DFT results

AlGeO3 (P-31m), neutral O vacancy | r2SCAN | total magnetic moment change ΔM upon vacancy formation 0.00 μB